Simulation summary

## radium zirconium titanium oxide (Ra₂ZrTiO₆) (Fm3̄m)
HSE results
theoretical band gap: 3.84 eV

## titanium tin telluride (TiSn₂Te₆) (R3̄), R3-ordered, unlike-pair fraction 33%
r2SCAN+D3(BJ) results
D_calc: 6.377 g/cm^3
mean nearest-neighbour distance: 2.878 angstrom
lattice parameter a: 7.090 angstrom
length of lattice vector c: 37.71 angstrom

## Pb (Im3̄m)
r²SCAN results
L* value: 86
redness (a*): 6
CIELAB b*: -3
CIELAB chroma C*: 7

## cesium terbium zinc selenide (CsTbZnSe₃) (Cmcm), antisite Tb on the Cs sublattice (TbCs)
r2SCAN+rVV10 with HSE06 band edges results
remark: further charges may be stable; 4f levels left out
(2+/0) transition level above the valence band: 2.01 eV
(2+/0) transition level below the conduction band: 0.98 eV
acceptor ionization energy (0/1−): 2.44 eV
(0/1−) acceptor level below the conduction band: 0.55 eV

## intermetallic CrFe₅ (Cmmm)
r²SCAN results
Vzz at the Cr nucleus: 1.28 ×10²¹ V/m²
ηQ(Cr): 0.61
absolute value of the nuclear quadrupole coupling constant of chromium: 4.62 MHz
highest zero-field quadrupole resonance frequency of the Cr nuclei: 2.45 MHz

## Tl4YCl7 (C2/m)
r2SCAN+rVV10 shifted to the HSE06 gap results
static index of refraction (electronic only): 1.99
electronic contribution to the dielectric constant: 3.95
refractive index at 589 nm: 2.05
Δn(λ → ∞): 0.075
birefringence at a wavelength of 589 nm: 0.093
Abbe value: 21

## titanium palladium silicide (TiPd₃Si₅) (Imm2)
GGA-PBEsol results
theoretical band gap: 0.00 eV

## As₃La₂Rh₄Sb (P4̄m2)
r²SCAN results
absolute value of the nuclear quadrupole coupling constant of antimony: 228 MHz
highest zero-field quadrupole resonance frequency of the Sb nuclei: 68.5 MHz

## cesium manganese bromide (CsMnBr₃) (P6₃/mmc), T/K = 300
r2SCAN+U+rVV10 results
median heat-carrier speed in the least thermally conductive direction: 1.1 km s⁻¹
median lifetime of heat-carrying phonons along the direction of lowest thermal conductivity: 6.4 ps

## intermetallic ScPt₂Al₄ (Pnma)
r²SCAN results
⟨q_Bader⟩(Sc): 1.53 e
⟨q_Bader⟩(Pt): -4.02 e
⟨q_Bader⟩(Al): 1.63 e

## CrFe2Rh (I4/mmm)
r²SCAN results
remark: doubtful
incompressibility: 163 GPa

## platinum copper germanide (Pt₆Cu₅Ge) (Cmmm)
r²SCAN results
number of 5d electrons per platinum atom in filled states: 9.1
occupied Pt 5d band center relative to the Fermi level: -3.27 eV
number of 3d electrons per copper atom in filled states: 9.7
occupied Cu 3d band center relative to the Fermi level: -2.38 eV
number of 4s electrons per germanium atom in filled states: 1.4
occupied Ge 4s band center relative to the Fermi level: -9.81 eV

## intermetallic Ti₂Pt₃ (Cmcm)
HSE results
formation enthalpy: -1.09 eV/atom

## intermetallic Pd₃CuAl₄ (P4/mmm)
r²SCAN results
reflectance trough wavelength: 570 nm
reflectance at the local minimum of the reflection spectrum: 42 %

## scandium nickel phosphide (Sc₂Ni₁₂P₇) (P6̄)
r²SCAN results
incompressibility: 195 GPa

## rhodium tin phosphide (Rh₂SnP) (Pmmn)
r²SCAN results
free-carrier plasma frequency: 4.70 eV
root-mean-square Fermi velocity: 5.68 ×10⁵ m/s
interconnect figure of merit ρλ: 14.1 ×10⁻¹⁶ Ω m²
minimum unscreened plasma frequency: 4.11 eV
largest principal plasma frequency: 5.60 eV
ρλ along the most favorable axis: 9.61 ×10⁻¹⁶ Ω m²

## Sc4CuAg3 (P4/mmm)
r²SCAN results
⟨q_Bader⟩(Sc): 1.53 e
⟨q_Bader⟩(Cu): -1.57 e
⟨q_Bader⟩(Ag): -1.52 e

## tantalum vanadium germanide (TaVGe) (Imma), under uniaxial strain of -0.8% in the [100] direction
GGA-PBEsol results
volume: 14.7 Å3/atom

## RbLiBeH4 (P21/m)
r²SCAN results
density-of-states mass of conduction electrons: 2.8 m0
CB effective density of states at room temperature: 1.2e+20 per cm³
energy separation to the next conduction band: 0.40 eV
valence-band hole effective mass: 3.6 m0
hole DOS effective mass: 10 m0
300 K effective density of valence-band states NV: 8.3e+20 per cm³

## sodium lead oxide (Na₂PbO₃) (C2/m)
r²SCAN results
electron effective mass along a: 0.33 m0
electron m* (∥ b): 0.33 m0
electron effective mass perpendicular to the ab plane: 0.38 m0

## tetragonal KN₃
r²SCAN results
per-axis rms displacement of K atoms from equilibrium at 0 K: 0.064 angstrom
per-axis rms displacement of N atoms from equilibrium at 0 K: 0.076 angstrom

## lithium calcium lanthanum selenide (LiCa₂LaSe₄) (P2/m)
r2SCAN+rVV10 results
formation energy relative to the convex hull: 42 meV per atom
cohesive energy per atom: 4.77 eV/atom
D_calc: 4.33 g/cm^3

## C₅H₃N₃O₅ (Pna2₁)
r2SCAN+rVV10 results
formation energy relative to the convex hull: 563 meV per atom
cohesive energy per atom: 4.87 eV/atom
D_calc: 1.95 g/cm^3

## strontium tin selenide (SrSn₂Se₄) (Cmcm)
r2SCAN+rVV10 results
absorptance averaged over the solar spectrum in the opaque limit: 65 %
VLT (10 nm film): 48 %
energy width ΔE of the hyperbolic window: 0.00 eV
⟨ε2^inter⟩ (800–2500 nm): 8.8

## Zr4ReZn3 (P4/mmm)
r²SCAN results
formation enthalpy: -0.34 eV/atom

## barium strontium molybdenum oxide (BaSrMo₂O₈) (I4̄m2)
LDA+U results
elastic tensor component C44: 16.60 GPa
Poisson's ratio (Voigt–Reuss–Hill average): 0.382
longitudinal wave speed cL in a polycrystal: 4.594 km s⁻¹
isotropic aggregate VS: 2.011 km s⁻¹
Debye temperature from elastic constants: 262.9 K

## trigonal MgBe₂N₂(101̄1) on top of tetragonal MgF₂(101)
r2SCAN+rVV10 with HSE06 band edges results
valence band offset ΔEv (positive if lower in MgF₂): 5.71 eV
conduction band offset ΔEc (positive if lower in MgF₂): 1.50 eV

## ClHKORb (P2₁/m)
r²SCAN results
⟨q_Bader⟩(Rb): 0.85 e
⟨q_Bader⟩(K): 0.85 e
⟨q_Bader⟩(O): -1.34 e
⟨q_Bader⟩(H): 0.49 e
⟨q_Bader⟩(Cl): -0.85 e

## As₂GeTe₄ (R3̄m)
HSE06 + SOC results
electron effective mass along the lightest direction: 0.11 m0
me* (heaviest direction): 0.71 m0
density-of-states mass of conduction electrons: 0.23 m0
CB effective density of states at room temperature: 2.8e+18 per cm³
valence-band hole effective mass: 0.15 m0
smallest principal hole effective mass: 0.14 m0

## cubic Cu₃TaSe₄(110)/tetragonal InGaAs₂(112) [zincblende (110)] stack
r2SCAN+rVV10 results
minimum atom–atom distance between film and substrate: 2.30 angstrom

## calcium gallium germanide (CaGaGe) (C2/m)
r²SCAN results
reflectivity (450 nm): 55 %
reflectivity (550 nm): 54 %
reflectivity (633 nm): 52 %
reflectivity (650 nm): 52 %

## chalcopyrite MgSb₂Sn, temperature: 300
Boltzmann equation in r2SCAN+rVV10 results
Tr(κL)/3 at room temperature from DFT (r2SCAN) and the Boltzmann transport equation: 7.76 W/mK
smallest principal value of the lattice thermal conductivity tensor at room temperature from the Boltzmann transport equation with r²SCAN: 7.72 W/mK
κL,max/κL,min at room temperature (r2SCAN, BTE): 1.02
r2SCAN BTE mode-averaged phonon linewidth normalized by frequency at room temperature: 0.93 %
Wigner coherence term as a fraction of the total lattice thermal conductivity at room temperature (r2SCAN, Boltzmann transport): 0.98 %